Q: What does r2SCAN give for Ta3NbMn2 in P4/mmm?
A: The shear modulus is 89.5 GPa, the Young's modulus is 237 GPa, the Poisson ratio is 0.32, the density is 13.3 g/cm³, the hydrostatic bulk modulus is 224 GPa and the universal anisotropy index is 0.10.

Q: What does r2SCAN give for LiBeSb in P63mc?
A: The shear modulus is 51 GPa and the Young's modulus is 118 GPa.

Q: What does r2SCAN give for Li3CeSb2 in P-3m1?
A: The shear modulus is 32.6 GPa, the Young's modulus is 78.1 GPa, the Poisson ratio is 0.20, the density is 4.90 g/cm³, the hydrostatic bulk modulus is 43.2 GPa and the universal anisotropy index is 1.1.

Task: estimate the r2SCAN result for Ru3Ir in P6_3/mmc.
Answer: shear modulus 218 GPa and Young's modulus 542 GPa

Task: estimate the r²SCAN+rVV10 result for C10H10Cl6N2O2U in P-1.
Answer: shear modulus 4.5 GPa, Young's modulus 12.2 GPa, Poisson ratio 0.35, density 2.43 g/cm³, hydrostatic bulk modulus 12.9 GPa and universal anisotropy index 5.6

Task: estimate the r2SCAN result for V6GaAl in Amm2.
Answer: shear modulus 82.4 GPa, Young's modulus 210 GPa, Poisson ratio 0.27, density 6.10 g/cm³, hydrostatic bulk modulus 154 GPa and universal anisotropy index 0.39

Task: estimate the r2SCAN result for La2Ni4CuGe3 in P4mm.
Answer: shear modulus 33 GPa and Young's modulus 91 GPa

Task: estimate the PBEsol result for Ca2PbHfO6 in P2_1/m.
Answer: shear modulus 74 GPa and Young's modulus 190 GPa

Q: What does r2SCAN give for Fe6CoSi in P4/mmm?
A: The shear modulus is 88 GPa and the Young's modulus is 227 GPa.

Q: What does r2SCAN give for LaTaSi in P4/nmm?
A: The shear modulus is 41.0 GPa, the Young's modulus is 104 GPa, the Poisson ratio is 0.27, the density is 8.28 g/cm³, the hydrostatic bulk modulus is 69.7 GPa and the universal anisotropy index is 1.6.

Task: estimate the r2SCAN result for Al8GeO14 in Pmc2_1.
Answer: shear modulus 74 GPa and Young's modulus 188 GPa

Q: What does r2SCAN give for CsAlW2O8 in P-3m1?
A: The shear modulus is 26 GPa and the Young's modulus is 62 GPa.